Computed values

LAK gives Sr2Pt4Si3 in I-4m2 (-3% biaxial strain in the (100) plane) a DOS near E<sub>F</sub> (about ±0.2 eV) of 0.550 states/eV per atom, an elastic strain energy of 16.21 meV atom⁻¹ and an average in-plane stress (tensile positive) of -4.633 GPa. LDA gives GaY<sub>2</sub>C in R-3m, rhombohedral an enthalpy of formation of -0.40 eV atom⁻¹. r2SCAN+rVV10 gives Li<sub>3</sub>NaCs<sub>2</sub>Sb<sub>2</sub> in Pm, monoclinic an energy separation between the two highest valence bands of 0.21 eV. PBEsol predicts that TaLuSe<sub>4</sub> in P2/c, monoclinic (-3% [010] uniaxial strain, lateral dimensions fixed) has an elastic strain energy of 7.583 meV atom⁻¹ and a tension-positive uniaxial stress of -3.566 GPa. r2SCAN predicts that CaAuScSe3 in P21/m has a density of states at the Fermi level with spin-orbit coupling of 0.03 per eV per atom. r2SCAN predicts that the (100) surface plane of forsterite (Mg<sub>2</sub>SiO<sub>4</sub>) in Pnma, orthorhombic has a surface ionisation energy of 5.84 eV. rev-vdW-DF2 predicts that Co<sub>3</sub>WMo<sub>2</sub>V<sub>3</sub>Ti<sub>3</sub> in Imm2, orthorhombic (remark: doubtful: it includes the strain energy of another functional's geometry) has an alloy formation enthalpy from the F-43m parent compounds TiVMoCo and TiVWCo of 0.135 meV atom⁻¹. HSE06 predicts that SnZrHfC in P-3m1, trigonal has a computed band gap of 0.00 eV. r2SCAN+U gives RbNpF5 in C2/c a computed band gap of 2.81 eV. r2SCAN+rVV10 predicts that trigonal HfS<sub>2</sub>(0001) grown on monoclinic AlNbO<sub>4</sub>(001) has an ideal work of separation of 0.31 J/m², a closest atomic contact across the interface of 3.08 Å and an interface dipole potential of -0.13 eV. PBEsol+DMFT predicts that HfMnRhFe in P4/nmm has a largest screened d-shell local moment in the paramagnetic phase of 3.614 μ_B and an instantaneous d-shell moment (maximum over sites) of 3.768 μ_B. r2SCAN+rVV10 predicts that a film of cubic CuI(100) on cubic InAs(100), coincidence cell 3 (remark: not checked against measurements) has a valence band offset ΔE<sub>v</sub> (positive if lower in InAs) of 0.83 eV and a conduction band offset ΔE<sub>c</sub> (positive if lower in InAs) of 2.33 eV. r2SCAN+U predicts that NiTeO4 in I41md has a stabilization energy of the best altermagnetic state over the best non-altermagnetic state of -3.9 meV per magnetic atom. r2SCAN predicts that Al<sub>3</sub>CuZr<sub>2</sub> in Cm, monoclinic has an avg. Bader vol. (Zr) of 16.1 Å^3, an avg. Bader vol. (Cu) of 21.3 Å^3 and an avg. Bader vol. (Al) of 16.9 Å^3. r2SCAN predicts that Al<sub>4</sub>SrBaO<sub>8</sub> in Imm2, orthorhombic has a peak center of the strongest Raman line of 443 cm-1, an integrated intensity of the strongest Raman line as a percentage of the total of 32, a scattering efficiency of the strongest Raman-active phonon of 19 ×10⁻⁹ per cm per sr, a total Raman scattering efficiency S of 58 ×10⁻⁹ per cm per sr and a mean optical dielectric constant of 2.87. AFQMC gives AgLiCl<sub>2</sub> in P-4m2, tetragonal a cohesive energy (E<sub>coh</sub>) of 3.145 eV atom⁻¹.